| Crystal | Symmetry | Functional | Cell volume per atom [Å³ per atom] |
|---|---|---|---|
| NbBaTlSe4 | P2_1/m | r²SCAN+rVV10 | 32.2 |
| NaTlF4 | I41/amd | r²SCAN+rVV10 | 12.7 |
| Al2Ta2Ti5 | C2/m | r2SCAN | 17.0 |
| CaP5 | P2_1/m | r2SCAN | 20.7 |